Within r2SCAN+D4, Mg2C [Fm-3m] (+2.25% biaxial strain in the (110) plane) is found to have a total (electronic + ionic) dielectric constant of 16.3. Within r2SCAN, tetragonal La<sub>2</sub>Pt<sub>3</sub>AgSi<sub>4</sub> [P-4m2] (remark: metallic, and in good metals electrons carry most of the heat) is found to have a K/G of 2.18, a speed of sound (longitudinal) of 4.85 km/s, a shear wave velocity of 2.59 km/s, a v<sub>m</sub> of 2.89 km/s, a Debye temperature θ<sub>D</sub> of 325 K and a minimum lattice thermal conductivity of 0.79 W/mK. Ag2SnSTe2 [Cmc21] was studied in PBEsol, where its E<sub>form</sub> equals -0.11 eV atom⁻¹. Within r2SCAN+rVV10, Ca<sub>3</sub>AsN (110)/Ag<sub>2</sub>GeS<sub>3</sub> (010) is found to have a work of interfacial separation of 1.68 J m⁻², a shortest interatomic distance across the interface of 1.80 angstrom and an interfacial dipole of -2.05 eV. Within r2SCAN, Mg3MnTe4 [P-4m2] (remark: without LO-TO splitting) is found to have a top zone-centre optical mode of 287 cm^-1. Within r2SCAN+rVV10, a (1 0 -1)-oriented surface of monoclinic Ca<sub>5</sub>SnTe<sub>6</sub> [C2/m] (top layer Ca<sub>5</sub>SnTe<sub>6</sub>, then Ca<sub>5</sub>SnTe<sub>6</sub>) is found to have an isotropic surface stress f (tensile positive) of 0.6 N/m. tetragonal FeCo<sub>2</sub>Mg<sub>4</sub> [I4/mmm] (cell parameters taken from FeCo<sub>2</sub>Al<sub>4</sub>) was studied in MACE-MPA-0 (machine-learned potential), where its frequency of the lowest Γ-point optical mode (negative values denote imaginary frequencies) equals -118.8 cm^-1. monoclinic Zr(C<sub>2</sub>O<sub>4</sub>)(OH)<sub>2</sub> [C2/c] was studied in r2SCAN, where its E above hull equals 15 meV per atom, its atomization energy per atom equals 5.72 eV atom⁻¹ and its ρ equals 3.16 g/cm^3. orthorhombic SrMg<sub>2</sub>In<sub>3</sub> [Cmcm] was studied in r2SCAN, where its Drude plasma frequency equals 3.63 eV, its RMS Fermi velocity equals 6.48 ×10⁵ m/s, its ρλ equals 25.2 ×10⁻¹⁶ Ω m², its lowest free-carrier plasma energy equals 3.29 eV, its highest plasma frequency ω<sub>p</sub> in any direction equals 4.11 eV and its ρλ product along the best axis equals 19.7 ×10⁻¹⁶ Ω m². Within G0W0 with the Bethe-Salpeter equation (from r2SCAN), C13H9N5Cl2 [P-1] (remark: estimated for the indirect exciton, with the direct one at 4.31 eV) is found to have a calculated optical bandgap at the G0W0/BSE level of 4.22 eV. Within r2SCAN, monoclinic Sr<sub>2</sub>B<sub>2</sub>O<sub>5</sub> [P2<sub>1</sub>/c] is found to have a hole eff. mass (b direction) of 1.9 m0 and a hole effective mass at 34° from the c axis of 21 m0. Within PBEsol, monoclinic VTaC<sub>2</sub> [C2/m] is found to have a bulk modulus of 324 GPa. Within r2SCAN+rVV10, BaAgZnSb2 [I-4m2] is found to have an average partial charge on barium by Bader partitioning of 1.31 e, an average partial charge on silver by Bader partitioning of -0.17 e, an average partial charge on zinc by Bader partitioning of 0.29 e and an average partial charge on antimony by Bader partitioning of -0.71 e. Within r2SCAN, orthorhombic Fe<sub>3</sub>Co [Pmma] is found to have a resistivity–mean free path product along the worst axis of 12.1 ×10⁻¹⁶ Ω m² and a spin polarisation of the current of 68 %. Within HSE06, tetragonal ReAlGe [I4mm] is found to have a calculated minimum direct band gap of 1.13 eV, a calculated band gap including spin-orbit coupling of 0.43 eV and a calculated lowest direct bandgap including spin-orbit interaction of 0.74 eV. Within r2SCAN+rVV10, neutral V<sub>Sb</sub> in monoclinic InSbS [C2/m] (in the antimony-rich limit) is found to have a formation energy before relaxation of 2.30 eV and a variation of the total magnetic moment of 1 μ_B. Within r2SCAN, La4Ag2AuIn [R-3m] is found to have an elastic constant C<sub>11</sub> of 77.5 GPa, an elastic constant C<sub>12</sub> of 52.7 GPa, an elastic constant C<sub>13</sub> of 42.1 GPa, an elastic constant C<sub>33</sub> of 90.9 GPa, an elastic constant C<sub>44</sub> of 16.1 GPa and an elastic constant C<sub>14</sub> of -4.1 GPa. Within HSE06, a (1 1 0)-oriented surface of orthorhombic GaVO<sub>4</sub> [Cmcm] (t<sub>film</sub> = 4.6 Å) is found to have an E<sub>vac</sub> − E<sub>CBM</sub> of 5.47 eV. Be on B's site in CaB4S7 [Pmn21] (site 4b at 0.25 0.17 0.39) was studied in r2SCAN with HSE06 band edges (remark: further charges may be stable), where its spectral width of the emission at room temperature (e⁻ capture, initial q = 0) equals 0.46 eV. Electrons as charge carriers in SrC<sub>2</sub>-II was studied in HSE06 + SOC, where its thermopower at 600 K for a doping level of 1e+18 cm⁻³ equals -514 μV K⁻¹, its thermopower at 600 K for a doping level of 1e+19 cm⁻³ equals -318 μV K⁻¹ and its thermopower at 600 K for a doping level of 1e+20 cm⁻³ equals -139 μV K⁻¹. triclinic V<sub>4</sub>O<sub>5</sub>(PO<sub>4</sub>)<sub>2</sub> [P1] was studied in Meep, on r2SCAN+U with the gap of HSE06, where its wire-grid polarizer extinction ratio at 365 nm equals 4.8 dB and its wire-grid transmittance T at λ = 365 nm equals 85 %. Within r2SCAN, tetragonal Ni<sub>2</sub>AuCd [P4/mmm] (-1% uniaxial strain parallel to [100]) is found to have an atomic volume of 14.2 Å³ per atom. CeRu4As12 [Im-3] (at 600 K) was studied in r2SCAN, where its median MFP of heat-carrying phonons equals 19 nm, its median phonon group velocity (heat-carrying modes) equals 2.7 km/s and its thermal-conductivity-weighted median phonon lifetime equals 6.1 ps. Within r2SCAN, CaYCuZn [P4mm] is found to have an unscreened Drude plasma frequency ħω_p of 4.04 eV, a minimum unscreened ħω_p over polarizations of 3.18 eV, a lowest-energy plasmon of 11.85 eV, a plasmonic quality factor −ε<sub>1</sub>/ε<sub>2</sub> at 633 nm of 0.61, an absorptance averaged over the solar spectrum in the opaque limit of 38 % and a luminous transmittance of a 10 nm thick film of 47 %. Within r2SCAN, cubic BaPtGe [P2<sub>1</sub>3] is found to have a plasma energy ħω_p of 2.4 eV, an RMS Fermi speed of 0.54 ×10⁶ m/s, a N(E<sub>F</sub>) for both spins of 0.21 per eV per atom, an Eliashberg coupling constant λ of 0.19, a transport electron-phonon coupling constant of 0.18 and a phonon energy at which the cumulative transport electron-phonon coupling reaches half its total of 12 meV. Within HSE06, Ba on Hf's site next to S on O's site in monoclinic HfO2 [P21/c] is found to have a metastable (0/-) CTL above the VBM of 3.18 eV, a metastable (0/-) CTL below the CBM of 2.50 eV, a metastable (-/2-) CTL above the VBM of 2.33 eV and a metastable (-/2-) CTL below the CBM of 3.36 eV. Within r2SCAN, hexagonal CaZrNi<sub>2</sub>As<sub>2</sub> [P6<sub>3</sub>/mmc] is found to have a real part of the relative permittivity at 633 nm of 1.9 and an imaginary part of the dielectric function at 633 nm of 13. Within r2SCAN, tetragonal RbAlGeSiO<sub>6</sub> [I4<sub>1</sub>/a] is found to have a net spin moment of 0.00 Bohr magnetons per atom. Within r2SCAN, tetragonal YScPd<sub>2</sub> [P4/mmm] is found to have an average volume of yttrium atoms by Bader partitioning of 15.5 Å³, an average volume of scandium atoms by Bader partitioning of 11.0 Å³ and an average volume of palladium atoms by Bader partitioning of 26.0 Å³. monoclinic Sc<sub>4</sub>FeRh [C2/c] was studied in r2SCAN, where its ρ equals 4.70 g/cm^3. the interface between ZrMo<sub>2</sub> and 4H-SiC (000-1) was studied in r2SCAN with HSE06 band edges (remark: this method failed its lab check), where its electron barrier height equals 1.62 eV and its hole barrier height equals 1.52 eV. monoclinic TlCrMoF<sub>6</sub> [C2/c] was studied in r2SCAN+U, where its electric field gradient V<sub>zz</sub> at Mo equals 3.91 ×10²¹ V/m², its quadrupole asymmetry parameter for molybdenum equals 0.37, its magnitude of the Mo quadrupole coupling constant equals 2.08 MHz and its highest pure quadrupole resonance frequency of molybdenum equals 0.608 MHz.